Computed values

At the r2SCAN meta-GGA level, Al2Ru6Ca3Ge4 (I4/mmm, no. 139) shows a unit cell volume (Z = 2) of 549.0 Å³.

According to HSE06 hybrid DFT, Zr3Nb2HfGeSi2 (Amm2, no. 38) has a volume of the conventional unit cell of 334.1 Å³ and a number of formula units Z of 2.

According to HSE06 hybrid DFT, MgYNi2Ga2 (P-3m1) has a conventional cell volume (Z = 1) of 100.6 Å³ and a volume per atom of 16.76 Å³.

According to r2SCAN meta-GGA, ScCuPbS3 (Cmcm, no. 63) has a unit cell volume of 478.8 Å³ and a number of formula units Z of 4.

According to DFT (PBE), TiVSi2 (Pmm2) has a unit cell volume of 56.58 Å³ and a number of atoms in the cell of 4.

At the DFT (PBEsol) level, Pt3RhHf2 (P4mm, no. 99) shows a volume of the unit cell (Z = 1) of 99.75 Å³.

According to HSE06 hybrid DFT, AlIn7P8 (F-43m, no. 216) has a cell volume of 1597 Å³ and a number of formula units Z of 4.

At the r2SCAN+D3(BJ)-ATM level, InSc4N5 (I4/mmm, no. 139) shows a volume of the conventional unit cell of 231.2 Å³ and a number of formula units Z of 2.

According to MACE-MPA-0+D3(BJ) (machine-learned potential), ordered AlSb0.5P0.5 (Cm, no. 8) has a unit cell volume (24 atoms) of 574.2 Å³.

At the r2SCAN+D3(BJ) level, C14H8S2 (P21/c, no. 14) (remark: doubtful: the cell isn't fully relaxed) shows a cell volume (96 atoms) of 1036 Å³ and a volume per atom of 10.79 Å³.

At the r2SCAN+D3(BJ) level, PSe2 (C2) shows a cell volume (Z = 8) of 632.1 Å³.

At the r2SCAN meta-GGA level, Ca2K2AsP (P4mm, no. 99) shows a volume of the unit cell of 194.4 Å³ and a number of formula units Z of 1.

According to revPBE, Sn2Ir (Fm-3m, no. 225) has a conventional cell volume (12 atoms) of 270.2 Å³ and a volume per atom of 22.52 Å³.

According to MACE-MPA-0+D3(BJ) (machine-learned potential), WSSe (Cm, no. 8) has a conventional cell volume of 229.1 Å³ and a number of atoms in the cell of 12.

At the DFT (PBEsol) level, PdK4As2 (R-3m, no. 166) shows a unit cell volume (hexagonal axes) of 727.7 Å³, a number of atoms in the cell of 21 and a volume per atom of 34.65 Å³.

At the r2SCAN meta-GGA level, V2ZrK2O8 (P-3, no. 147) shows a unit cell volume (13 atoms) of 232.3 Å³ and a volume per atom of 17.87 Å³.

According to r2SCAN meta-GGA, IrCa3O5 (Amm2, no. 38) has a unit cell volume of 1846 Å³ and a number of formula units Z of 16.

At the r2SCAN+U level, NiAsO4 (P3121, no. 152) shows a unit-cell volume of 246.6 Å³, a number of formula units Z of 3 and a volume per atom of 13.70 Å³.

At the r2SCAN+rVV10 level, AlCuSeS (Pmm2, no. 25) shows a conventional cell volume of 78.68 Å³ and a number of formula units Z of 1.

At the r2SCAN meta-GGA level, RhCo2Ni (I4/mmm) shows a unit cell volume (Z = 2) of 94.09 Å³.

At the r2SCAN meta-GGA level, Li2SiSO6 (R3, no. 146) shows a cell volume (hexagonal axes, Z = 3) of 250.0 Å³.

At the r2SCAN meta-GGA level, GaFeNaH6 (P312, no. 149) shows a unit cell volume (Z = 1) of 81.09 Å³.

At the GFN1-xTB (tight binding) level, Al2Ga3P5 (Cm, no. 8) shows a volume of the unit cell of 440.3 Å³, a number of formula units Z of 2 and a volume per atom of 22.01 Å³.

According to DFT (PBEsol), AuIn5Sb6 (C222, no. 21) has a unit cell volume (Z = 2) of 805.8 Å³.